First-principles data

Q: What does r2SCAN+rVV10 give for Ni₃AgAs₃ (P2₁/m)?
A: The formation energy from the elements is -0.23 eV per atom.